Crystal	Space group	Functional	Remark	Result
Hf2Mn4Si3	Amm2	r2SCAN	-	unit-cell volume 267.1 Å³; number of atoms in the cell 18
SrCoN2	Cmce	r2SCAN	-	unit-cell volume 443.6 Å³; number of atoms in the cell 32
C7H5AtO2	P21	r²SCAN+rVV10	-	volume of the unit cell 355.7 Å³; number of atoms in the cell 30; volume per atom 11.86 Å³
Sc5NiBi3	P63/mcm	r2SCAN	-	unit cell volume 402.7 Å³; number of formula units Z 2
CdTi2C	R-3m	r²SCAN-L	-	volume of the conventional unit cell (hexagonal axes, 12 atoms) 179.6 Å³
Ag5Al6	C2/m	r2SCAN	-	volume of the conventional unit cell 361.5 Å³; number of formula units Z 2
Li6VSbO8	P2	r2SCAN	-	unit cell volume (Z = 1) 142.3 Å³
alpha′-gallium(III) sulfide	Cc	r²SCAN+rVV10	-	cell volume (Z = 4) 429.4 Å³
Zn5HgO6	C2/m	BEEF-vdW	-	unit cell volume (Z = 2) 271.6 Å³; volume per atom 11.32 Å³
AgLiNb2O6	R3	BLYP	-	unit-cell volume (hexagonal axes) 375.0 Å³; number of atoms in the cell 30
Ca16AuTi15O46(O2)	P1	r²SCANh	-	conventional cell volume (Z = 1) 902.4 Å³
Au2CdSiTe4	I-42m	optB88-vdW	-	unit-cell volume (16 atoms) 518.2 Å³; volume per atom 32.39 Å³
Y3PSb2	I4/mmm	r2SCAN	-	volume of the unit cell (12 atoms) 331.4 Å³; volume per atom 27.62 Å³
Sr2FeO3Cl	P4/nmm	PBEsol	-	conventional cell volume (14 atoms) 215.0 Å³
Hg3Mn3Se4Te2	P3m1	r²SCAN+rVV10	not the ground state	unit cell volume 349.2 Å³; number of formula units Z 1
Ta2Ga	P63/mmc	vdW-DF3-opt2	-	volume of the unit cell 99.76 Å³; number of formula units Z 2
SrCaZr2O6	Imm2	LDA	-	volume of the conventional unit cell 260.4 Å³; number of atoms in the cell 20
WSiC2	P3m1	r2SCAN	-	unit cell volume (Z = 1) 46.53 Å³
SrMgTe4	P21/c	PBE	-	volume of the conventional unit cell (Z = 2) 419.9 Å³
lead chloride	Fm-3m	PBEsol	-	conventional cell volume (Z = 4) 332.1 Å³; volume per atom 27.67 Å³
La5Mg	Cmmm	r2SCAN	-	unit-cell volume 417.1 Å³; number of formula units Z 2
InBNP	P3m1	PET-OMAD-S+D3(BJ) (machine-learned potential)	-	conventional cell volume (4 atoms) 59.08 Å³; volume per atom 14.77 Å³
Au8In3Sn	R3m	PET-MAD-S 1.6 (machine-learned potential)	-	volume of the conventional unit cell (hexagonal axes, 36 atoms) 740.4 Å³; volume per atom 20.57 Å³
CaInO(AsO4)	P21/c	r²SCAN+U+rVV10	-	volume of the conventional unit cell 405.4 Å³; number of atoms in the cell 32; volume per atom 12.67 Å³